First-principles data

TlCrGeCl6 (P312, #149)
functional: r2SCAN+U+rVV10
Cr-site μ_spin magnitude (incl. SOC): 2.73 Bohr magnetons

TaMoFe (P4/nmm, #129)
functional: r2SCAN meta-GGA
Ta-site μ_spin magnitude (incl. SOC): 0.29 Bohr magnetons
Fe-site μ_spin magnitude (incl. SOC): 2.39 Bohr magnetons

PaBr2Cl (Imm2, #44)
functional: r2SCAN+rVV10
Pa-site μ_spin magnitude (incl. SOC): 1.37 Bohr magnetons

Mn2Ir5ZnB2 (P4/mbm)
functional: r2SCAN meta-GGA
Mn-site μ_spin magnitude (incl. SOC): 3.99 Bohr magnetons

Hf3Fe4Ge2Si2 (Immm, #71)
functional: r2SCAN meta-GGA
Fe-site μ_spin magnitude (incl. SOC): 2.17 Bohr magnetons

Sr3YbMn2O8 (Amm2, #38)
functional: r2SCAN+U
Yb-site μ_spin magnitude (incl. SOC): 0.56 Bohr magnetons
Mn-site μ_spin magnitude (incl. SOC): 2.93 Bohr magnetons
net spin magnetisation including spin-orbit coupling: 6.11 μB per formula unit

LiCaNp2O8 (C2/m)
functional: r2SCAN meta-GGA
Np-site μ_spin magnitude (incl. SOC): 0.38 Bohr magnetons
net spin magnetisation including spin-orbit coupling: 0.85 μB per formula unit

Cs2KGdI6 (Fm-3m, #225)
functional: r2SCAN+rVV10
Gd-site μ_spin magnitude (incl. SOC): 6.97 Bohr magnetons
net spin magnetisation including spin-orbit coupling: 6.98 μB per formula unit

U2N2S (P-3m1, #164)
functional: r2SCAN meta-GGA
U-site μ_spin magnitude (incl. SOC): 1.35 Bohr magnetons

TaMnFeGa (F-43m)
functional: r2SCAN meta-GGA
Ta-site μ_spin magnitude (incl. SOC): 0.58 Bohr magnetons
Mn-site μ_spin magnitude (incl. SOC): 3.32 Bohr magnetons
Fe-site μ_spin magnitude (incl. SOC): 2.55 Bohr magnetons
net spin magnetisation including spin-orbit coupling: 4.94 μB per formula unit

TlIn2UCl8 (P2/m, #10)
functional: r2SCAN+rVV10
U-site μ_spin magnitude (incl. SOC): 1.05 Bohr magnetons
net spin magnetisation including spin-orbit coupling: 0.93 μB per formula unit

PuIn3 (Pm-3m)
functional: r2SCAN meta-GGA
Pu-site μ_spin magnitude (incl. SOC): 5.03 Bohr magnetons

Ag2BiCl6 (P42/mnm, #136)
functional: r2SCAN+rVV10
Ag-site μ_spin magnitude (incl. SOC): 0.22 Bohr magnetons
net spin magnetisation including spin-orbit coupling: 0.98 μB per formula unit

LiTl2Pu3O12 (C2/m, #12)
functional: r2SCAN+U
Pu-site μ_spin magnitude (incl. SOC): 0.98 Bohr magnetons
net spin magnetisation including spin-orbit coupling: 0.97 μB per formula unit

Tl3CrPu2Se6 (C2/m, #12)
functional: r2SCAN+rVV10
Cr-site μ_spin magnitude (incl. SOC): 3.08 Bohr magnetons
Pu-site μ_spin magnitude (incl. SOC): 4.60 Bohr magnetons
net spin magnetisation including spin-orbit coupling: 12.69 μB per formula unit

Rb4NpF10 (I4/m)
functional: r2SCAN meta-GGA
Np-site μ_spin magnitude (incl. SOC): 0.93 Bohr magnetons